Ni3ScMg2 (space group P4/mmm); vdW-DF-cx; unit cell volume: 86.21 Å³; number of atoms in the cell: 6; volume per atom: 14.37 Å³
SbSeBr (space group P21/m); vdW-DF3-opt2; unit cell volume (Z = 2): 181.4 Å³
CdLi2GeS4 (space group I-42m); PBEsol; unit cell volume (Z = 2): 335.0 Å³
BeSiS3 (space group P-42m); r2SCAN; unit cell volume: 380.8 Å³; number of atoms in the cell: 20
Bi2Zn2Cd (space group P-3m1); r2SCAN; unit cell volume (5 atoms): 130.4 Å³
NiSrF6 (space group R-3m); r2SCAN; unit cell volume (hexagonal axes): 289.7 Å³; number of atoms in the cell: 24
alpha-GeTe (space group R3m); PET-MAD-S 1.6 (machine-learned potential); unit cell volume (hexagonal axes): 167.1 Å³; number of formula units Z: 3
La2GaGe2 (space group P4/mbm); r2SCAN; unit cell volume: 255.3 Å³; number of atoms in the cell: 10
RuNi2Sn (space group Fm-3m); PBE; unit cell volume (16 atoms): 221.8 Å³; volume per atom: 13.86 Å³
Ca3AlN3 (space group P63/m); r2SCAN; unit cell volume: 223.9 Å³; number of formula units Z: 2
YLa (space group R3m); PBE; unit cell volume (hexagonal axes, 18 atoms): 625.5 Å³
LaScO3 (space group P3m1); SevenNet-l3i5+D3(BJ) (machine-learned potential); unit cell volume (5 atoms): 69.04 Å³